| compound | space group | functional | hole band mass in a direction inclined at 6° to [001] [m0] |
|---|---|---|---|
| C10H10N4O2 | C2/c | r2SCAN+rVV10 | 13 |